crystal; symmetry; theory; unit cell volume [Å³]; number of atoms in the cell
ZnPbS2; P4mm; r2SCAN; 93.68; 4